Computed values

PET-MAD-S 1.6 (machine-learned potential) predicts that ScInN2 [P-4m2] has a lowest zone-center optical phonon frequency (negative if imaginary) of 166.5 cm^-1, a directionally averaged lattice thermal conductivity κL at 300 K of 62.85 W/m-K, a phonon thermal conductivity κph in the plane normal to c at 300 K of 71.55 W/m-K, a lattice thermal conductivity κL along c at 300 K of 45.47 W/m-K and a mean phonon thermal conductivity κph at 300 K, excluding phonon-isotope scattering of 63.19 W/m-K.
vdW-DF2 predicts that CdK2Cl4 [I4/mmm, tetragonal] has a lowest zone-center optical phonon frequency (negative if imaginary) of -35.83 cm^-1.
PBEsol+D3 gives ZnCa2As2 [I4/mmm, tetragonal] a lowest zone-center optical phonon frequency (negative if imaginary) of 20.63 cm^-1.
GGA-PBEsol gives Ca3BN3 [P4/mmm] (-1.2% biaxial strain in the (001) plane) a lowest zone-center optical phonon frequency (negative if imaginary) of 105.9 cm^-1.
GGA-PBEsol gives NaNCSe [R3m, rhombohedral] a lowest zone-center optical phonon frequency (negative if imaginary) of 51.04 cm^-1.
PET-OMAD-S (machine-learned potential) predicts that YTlSe2 [I4/mcm, tetragonal] has a lowest zone-center optical phonon frequency (negative if imaginary) of 24.32 cm^-1.
PBE+D3(BJ) predicts that hexagonal InGaO3 [P63/mmc] (+1.6% uniaxial strain along [0001]) has a lowest zone-center optical phonon frequency (negative if imaginary) of 79.35 cm^-1.
PW91 gives half-Heusler SnNiZr a lowest zone-center optical phonon frequency (negative if imaginary) of 189.5 cm^-1.
SevenNet-l3i5 (machine-learned potential) gives TaWTi2 [F-43m] a lowest zone-center optical phonon frequency (negative if imaginary) of 78.78 cm^-1.
SevenNet-l3i5 (machine-learned potential) gives Ru2CuAl [I-4m2] a lowest zone-center optical phonon frequency (negative if imaginary) of 87.17 cm^-1.
GGA-PBEsol gives hexagonal CdSe (pressure: 4 GPa) a lowest zone-center optical phonon frequency (negative if imaginary) of 22.67 cm^-1.
GGA-PBEsol predicts that LiKSe [P4/nmm, tetragonal] has a lowest zone-center optical phonon frequency (negative if imaginary) of 91.35 cm^-1, a directionally averaged lattice thermal conductivity κL at 300 K of 3.498 W/m-K, a phonon thermal conductivity κph in the plane normal to c at 300 K of 4.203 W/m-K, a lattice thermal conductivity κL along c at 300 K of 2.087 W/m-K and a mean phonon thermal conductivity κph at 300 K, excluding phonon-isotope scattering of 3.687 W/m-K.
GGA-PBEsol predicts that Zn3MgSe4 [I-42m, tetragonal] has a lowest zone-center optical phonon frequency (negative if imaginary) of 68.35 cm^-1, a mean electronic dielectric constant ε∞ of 6.597, a directionally averaged lattice thermal conductivity κL at 300 K of 11.73 W/m-K, a phonon thermal conductivity κph in the plane normal to c at 300 K of 11.68 W/m-K, a lattice thermal conductivity κL along c at 300 K of 11.84 W/m-K and a mean phonon thermal conductivity κph at 300 K, excluding phonon-isotope scattering of 12.15 W/m-K.
r²SCAN predicts that AlRu2Ta [P4/mmm, tetragonal] has a lowest zone-center optical phonon frequency (negative if imaginary) of 142.0 cm^-1, a ρph(300 K) in the ab plane of 8.498 μΩ·cm, a c-axis ρe-ph at 300 K of 23.16 μΩ·cm, a λe-ph of 0.181 and an average distance an electron travels between collisions at 300 K of 38.81 nm.
PET-OMat-S (machine-learned potential) gives Y2C [R-3m, rhombohedral] (uniaxial strain ε = +3% along [0001]) a lowest zone-center optical phonon frequency (negative if imaginary) of 130.9 cm^-1.
GGA-PBEsol predicts that LiZnN [F-43m] (-1.5% biaxial strain in the (111) plane) has a lowest zone-center optical phonon frequency (negative if imaginary) of 332.2 cm^-1, a directionally averaged lattice thermal conductivity κL at 300 K of 16.33 W/m-K, a phonon thermal conductivity κph in the plane normal to c at 300 K of 16.67 W/m-K, a lattice thermal conductivity κL along c at 300 K of 15.65 W/m-K and a mean phonon thermal conductivity κph at 300 K, excluding phonon-isotope scattering of 19.25 W/m-K.